## Ti3Au4Al (space group I4/mmm, no. 139)
PET-OMat-S (machine-learned potential) results
unit cell volume: 273.8 Å³
number of formula units Z: 2
volume per atom: 17.11 Å³

## Ru3Cu2Al5 (space group P4/mmm, no. 123)
HSE06 hybrid DFT results
unit cell volume (10 atoms): 132.5 Å³

## NbO2F (space group Pma2, no. 28)
r²SCAN+rVV10 results
unit cell volume (8 atoms): 119.4 Å³

## LiBO2 (space group Cmc2_1, no. 36)
r²SCAN+rVV10 results
unit cell volume: 149.6 Å³
number of atoms in the cell: 16
volume per atom: 9.350 Å³

## ordered PdPtGe0.5Si1.5 (space group Pm, no. 6)
DFT (PBE) results
unit cell volume: 124.9 Å³
number of atoms in the cell: 8

## ZrWCoSi2 (space group I-4m2, no. 119)
AM05 results
unit cell volume: 148.7 Å³
number of atoms in the cell: 10
volume per atom: 14.87 Å³

## ordered Nb4CuAl0.5In0.5 (space group P422, no. 89)
MACE-MPA-0 (machine-learned potential) results
unit cell volume (12 atoms): 210.4 Å³

## Hf8Ti4OsRu3 (space group I4/mmm, no. 139)
r2SCAN meta-GGA results
unit cell volume: 585.7 Å³
number of atoms in the cell: 32

## Co2AlGe (space group Fm-3m, no. 225)
r2SCAN meta-GGA results
unit cell volume: 184.0 Å³
number of atoms in the cell: 16

## La3Mn2Sn7 (space group Cmmm, no. 65)
r2SCAN meta-GGA results
unit cell volume (24 atoms): 637.0 Å³

## U2RhC2 (space group I4/mmm, no. 139)
r2SCAN meta-GGA results
remark: doubtful
unit cell volume: 151.9 Å³
number of atoms in the cell: 10
volume per atom: 15.19 Å³

## Cs2Ga6Ge3S14 (space group P-3m1, no. 164)
r²SCAN+rVV10 results
unit cell volume: 612.2 Å³
number of formula units Z: 1
volume per atom: 24.49 Å³

## CoFeS4 (space group P2_1/c, no. 14)
r²SCAN+rVV10 results
unit cell volume (Z = 2): 161.6 Å³

## NaTi3Ru2IrAlBi (space group I-4m2, no. 119)
DFT (PBEsol) results
unit cell volume: 636.8 Å³
number of formula units Z: 4
volume per atom: 17.69 Å³

## AgLaNCl (space group R3m, no. 160)
DFT (PBEsol) results
unit cell volume (hexagonal axes, Z = 3): 237.1 Å³
volume per atom: 19.76 Å³

## Mg2Al2S2Se3 (space group P-3m1, no. 164)
r²SCAN+D3(BJ) results
unit cell volume: 196.3 Å³
number of formula units Z: 1

## As3Se4 (space group C2/m, no. 12)
r²SCAN+rVV10 results
unit cell volume (Z = 2): 324.0 Å³

## BaZnB2O5 (space group C2, no. 5)
r²SCAN+rVV10 results
unit cell volume: 231.7 Å³
number of atoms in the cell: 18

## TlPr3O6 (space group Cmc21)
r2SCAN meta-GGA results
unit cell volume (40 atoms): 648.0 Å³

## Zn2SnO4 (space group Cmmm)
DFT (PBEsol) results
unit cell volume (14 atoms): 164.6 Å³

## FePtMn6 (space group Cmcm)
PET-OMat-S (machine-learned potential) results
unit cell volume: 389.5 Å³
number of formula units Z: 4

## Cs2KScAs2 (space group Ibam, no. 72)
r²SCAN+rVV10 results
unit cell volume (Z = 4): 859.4 Å³

## ordered Sc0.4In0.2Al0.4N (space group R-3m, no. 166)
DFT (PBEsol) results
unit cell volume (hexagonal axes): 309.4 Å³
number of atoms in the cell: 30

## La8AsP3Te4 (space group R-3m, no. 166)
r²SCAN+rVV10 results
unit cell volume (hexagonal axes, Z = 3): 1476 Å³

## B2 CoAl (space group Pm-3m)
PET-OMATPES (a learned potential that was trained on r²SCAN), at its own relaxed structure and not DFT's results
unit cell volume: 22.44 Å³
number of formula units Z: 1

## ordered Sn0.25Si0.25Ge0.5 (space group I-42d, no. 122)
DFT (PBEsol) results
unit cell volume (16 atoms): 393.6 Å³
volume per atom: 24.60 Å³

## HoScBr2Cl4 (space group F222, no. 22)
r²SCAN+rVV10 results
unit cell volume: 1910 Å³
number of formula units Z: 8

## willemite-II Si3N4 (space group I-43d, no. 220)
DFT (PBEsol) results
unit cell volume: 268.9 Å³
number of formula units Z: 4
volume per atom: 9.604 Å³

## Ge2BiGaTe5 (space group Cm, no. 8)
MACE-MPA-0 (machine-learned potential) results
unit cell volume: 585.6 Å³
number of formula units Z: 2

## Tl3VO4 (space group I-42m, no. 121)
r²SCAN+rVV10 results
unit cell volume: 327.4 Å³
number of atoms in the cell: 16
volume per atom: 20.46 Å³

## Au3In4Sn (space group P4mm, no. 99)
MACE-MPA-0 (machine-learned potential) results
remark: doubtful: it relaxed to a cell whose proportions differ from the given one's by over 8%
unit cell volume (Z = 1): 185.5 Å³

## ordered Cd0.25Hg0.25Zn0.5S (space group P-42m, no. 111)
Hartree-Fock+SOC results
unit cell volume: 196.3 Å³
number of atoms in the cell: 8
volume per atom: 24.54 Å³